Simulation summary

| crystal | symmetry | system | functional | remark | result |
|---|---|---|---|---|---|
| orthorhombic AlRuNiSc | Pmmm, No. 47 | - | r²SCAN | - | abs(C$_Q$) for Ni 7.53 MHz; max. NQR freq. (Ni) 4.01 MHz; Ru-site V$_{zz}$ 8.69 ×10²¹ V/m²; (V$_{xx}$ − V$_{yy}$)/V$_{zz}$ at the Ru site 0.22; abs(C$_Q$) for Ru 96.7 MHz; max. NQR freq. (Ru) 28.7 MHz |
| rhombohedral RuMgLa$_2$O$_6$ | R$\bar{3}$, No. 148 | - | r²SCAN | without LO-TO splitting | maximum zone-center phonon frequency (no LO-TO splitting) 711 cm-1 |
| cubic niobium nitride | - | - | r²SCAN | - | average Bader volume per Nb atom 10.9 Å³; average Bader volume per N atom 10.5 Å³ |
| orthorhombic IrNiMg | Imma, No. 74 | (101) surface plane, top layer a half layer of Ni, then Mg | r²SCAN | - | direction-averaged surface stress (tensile positive) 1.8 N/m |
| rhombohedral Pd$_2$Y$_3$ | R$\bar{3}$, No. 148 | Sc dopant on an Y site (10-fold site), 1 of 18 replaced | MACE-MPA-0 (machine-learned potential) | - | ΔE$_{sub}$ 0.07 eV |
| Pd4AuIn | C2/m | at 12 GPa | r²SCAN | - | lowest optical-branch frequency at the BZ center (negative for an imaginary mode) 108.5 cm-1 |
| Hf2TiTe6 | P-3m1 | - | rVV10 | - | lowest optical-branch frequency at the BZ center (negative for an imaginary mode) 18.86 cm-1 |
| monoclinic BiFeO$_3$ (bismuth ferrite) | Pm, No. 6 | - | r²SCAN+U | elastically unstable | elastic stiffness C46 19.9 GPa |
| hexagonal InCu$_3$Au$_2$ | P$\bar{6}$2m, No. 189 | (10$\bar{1}$0) surface plane, 4.2 Å slab | r²SCAN+SOC | doubtful | electronic density of states near the Fermi level (within about 0.2 eV) 0.276 states/eV per atom |
| tetragonal Sn$_3$GaMg$_4$Sr$_2$ | P$\bar{4}$m2, No. 115 | - | r²SCAN | - | nearest-neighbour bond length d(Mg–Sn) 2.79 Å; nearest-neighbour bond length d(Mg–Ga) 2.84 Å; nearest-neighbour bond length d(Sr–Mg) 3.60 Å |
| orthorhombic Ir$_5$Ni | Amm2, No. 38 | - | r²SCAN | metallic, and in good metals electrons carry most of the heat | ratio of bulk to shear moduli (K/G) 2.50; longitudinal wave speed c$_L$ 5.06 km s⁻¹; v$_t$ 2.58 km s⁻¹; average sound velocity 2.90 km s⁻¹; Debye temperature 360 K; minimal lattice thermal conductivity (k$_{min}$) 0.99 W/(m K) |
| trigonal ordered MgTe$_{0.5}$Se$_{0.5}$ | P3m1, No. 156 | Gd dopant on a Mg site, at (0, 0, 0), Wyckoff 1a | r²SCAN+rVV10 with HSE06 band edges | further charges may be stable | E$_{ZPL}$ (hole capture, initial charge 0) 2.44 eV; relaxation energy E$_{rel}$ (hole capture, initial charge 0) 0.31 eV; mean phonon energy of the q → q + 1 hole-capture transition with q = 0 28 meV; lower bound to the Huang-Rhys S factor for hole capture at a centre in charge state 0 10.9; crossing-point barrier for nonradiative multiphonon hole capture by the center in charge state 0 3.67 eV; peak emission energy E$_{em}$ for hole capture at charge 0 (if radiative) 2.13 eV |